Simulation summary

ZrP2O6F2 (space group P-3m1) by HSE06+D3 => volume of the unit cell 150.5 Å³, number of formula units Z 1
Ca₂NiAlO₅ (space group Ima2, orthorhombic) by r2SCAN => volume of the conventional unit cell 412.6 Å³, number of atoms in the cell 36, volume per atom 11.46 Å³
SiB2CS2 (space group P3m1) by r2SCAN+rVV10 => cell volume (Z = 6) 454.3 Å³
Ni₂HgPb (space group P6̄m2, hexagonal) by PET-OMat-S (machine-learned potential) => cell volume (Z = 3) 220.4 Å³, volume per atom 18.37 Å³
Pr₄O₅Se (space group Cm, monoclinic) by r2SCAN => unit-cell volume (20 atoms) 372.2 Å³
ZrSi₃O₈ (space group Fmm2, orthorhombic) by SevenNet-0 (machine-learned potential) => cell volume V (48 atoms) 1009 Å³, volume per atom 21.03 Å³
Zn₄AuCu (space group P4/mmm, tetragonal) by PET-MAD-S 1.6 (machine-learned potential) => conventional cell volume (6 atoms) 84.55 Å³
Pd₅AgZn₄ (space group P4/mmm, tetragonal) by r2SCAN => volume of the conventional unit cell 143.4 Å³, number of atoms in the cell 10, volume per atom 14.34 Å³
NiInSn (space group F-43m) by LDA => volume of the unit cell 222.6 Å³, number of atoms in the cell 12
BaNiS₂ (space group P4/nmm, tetragonal) by PBE => cell volume V (8 atoms) 178.7 Å³
ZrTa2C3 (space group P-3m1) by PBEsol => unit-cell volume (6 atoms) 68.79 Å³, volume per atom 11.46 Å³
Cu₄TeSe₅ (space group I4/m, tetragonal) by MACE-MPA-0 (machine-learned potential) => unit cell volume 379.6 Å³, number of atoms in the cell 20, volume per atom 18.98 Å³